| compound | space group | system | theory | result |
|---|---|---|---|---|
| Ge<sub>2</sub>SnF<sub>8</sub> | C2/m | - | rVV10 | lowest zone-center optical phonon frequency (negative if imaginary) 55.94 cm⁻¹ |
| ordered GaTe<sub>0.75</sub>Se<sub>0.25</sub> | Pm | - | HSE06+D3(BJ) | calculated bandgap 0.78 eV |
| C<sub>6</sub>H<sub>18</sub>N<sub>2</sub>O<sub>6</sub>S<sub>2</sub>Zn | C2/c | - | r2SCAN+rVV10 | electric field gradient V<sub>zz</sub> at N 2.62 ×10²¹ V/m²; asymmetry parameter of the electric field gradient at N 0.21; magnitude of the N quadrupole coupling constant 1.29 MHz; highest nuclear quadrupole resonance frequency of nitrogen 1.04 MHz; electric field gradient V<sub>zz</sub> at Zn -2.67 ×10²¹ V/m²; asymmetry parameter of the electric field gradient at Zn 0.04 |
| ScInSe<sub>2</sub> | R3m | Zr<sub>Sc</sub>, at the chemical potential limit most favorable to the defect | r2SCAN+rVV10 with HSE06 band edges | formation energy ΔE<sub>f</sub> with the Fermi level at the center of the bandgap 0.27 eV |